DFT results

Q: What does r²SCAN+rVV10 give for K3 Sr2 Te6 U1 (#12)?
A: The occupation n_3p per K atom is 6.0, the VBM-referenced center of mass of the occupied K 3p partial DOS is -13.26 eV, the occupation n_6d per U atom is 2.6, the occupation n_5f per U atom is 2.9, the VBM-referenced center of mass of the occupied U 5f partial DOS is -0.44 eV and the occupation n_5s per Te atom is 1.8.

Q: What does DFT-r2SCAN give for In1 Ni6 Zn1 (#123)?
A: The occupation n_3d per Ni atom is 8.9, the occupied Ni 3d band centre relative to EF is -1.81 eV, the occupation n_3d per Zn atom is 10, the occupied Zn 3d band centre relative to EF is -7.17 eV, the occupation n_5s per In atom is 1.3 and the occupied In 5s band centre relative to EF is -6.93 eV.

Task: estimate the DFT-r2SCAN result for Cu2O (Imma).
Answer: occupation n_3d per Cu atom 9.6, occupied Cu 3d band centre relative to EF -2.07 eV, occupation n_2p per O atom 5.2 and occupied O 2p band centre relative to EF -5.61 eV

Task: estimate the DFT-r2SCAN result for Al1 C2 In1 Ti4 (#187).
Answer: occupation n_3p per Al atom 2.3, occupied Al 3p band centre relative to EF -2.43 eV, occupation n_2p per C atom 3.4 and occupied C 2p band centre relative to EF -3.45 eV

Task: estimate the DFT-r2SCAN result for B3 Ge2 Mn8 (#59).
Answer: occupation n_3d per Mn atom 5.7, occupied Mn 3d band centre relative to EF -2.64 eV, occupation n_4s per Ge atom 1.5, occupied Ge 4s band centre relative to EF -9.66 eV, occupation n_4p per Ge atom 3.3 and occupied Ge 4p band centre relative to EF -4.00 eV

Task: estimate the DFT-r2SCAN result for In2 Ir1 Zn1 (#194).
Answer: occupation n_5p per In atom 2.4 and occupied In 5p band centre relative to EF -4.21 eV

Task: estimate the r²SCAN+rVV10 result for CsCl-type lanthanum arsenide.
Answer: occupation n_5d per La atom 1.9, occupation n_4f per La atom 0.2, occupied La 4f band centre relative to EF -1.32 eV, occupation n_4s per As atom 1.5, occupied As 4s band centre relative to EF -9.99 eV and occupation n_4p per As atom 3.8

Q: What does r²SCAN+rVV10 give for Rb2 S4 Ta1 Tl1 (#82)?
A: The occupation n_3p per S atom is 4.8 and the VBM-referenced center of mass of the occupied S 3p partial DOS is -1.93 eV.

Q: What does r²SCAN+rVV10 give for C14H16MgN2O12 (#2)?
A: The occupation n_2p per O atom is 4.7 and the VBM-referenced center of mass of the occupied O 2p partial DOS is -3.37 eV.

Q: What does r²SCAN+rVV10 give for CH5N3 (#19)?
A: The occupation n_2p per C atom is 2.0, the VBM-referenced center of mass of the occupied C 2p partial DOS is -4.14 eV, the occupation n_1s per H atom is 0.5, the VBM-referenced center of mass of the occupied H 1s partial DOS is -7.73 eV, the occupation n_2p per N atom is 4.1 and the VBM-referenced center of mass of the occupied N 2p partial DOS is -4.69 eV.

Task: estimate the DFT-r2SCAN result for Ba2 Pb1 (#62).
Answer: occupation n_5p per Ba atom 6.0, VBM-referenced center of mass of the occupied Ba 5p partial DOS -14.29 eV, occupation n_6s per Pb atom 1.8, VBM-referenced center of mass of the occupied Pb 6s partial DOS -7.72 eV, occupation n_6p per Pb atom 4.4 and VBM-referenced center of mass of the occupied Pb 6p partial DOS -0.89 eV

Q: What does DFT-r2SCAN give for Cs2 Pb1 Tl3 (#15)?
A: The occupation n_6s per Pb atom is 1.7, the occupied Pb 6s band centre relative to EF is -8.03 eV, the occupation n_6p per Pb atom is 2.6 and the occupied Pb 6p band centre relative to EF is -1.78 eV.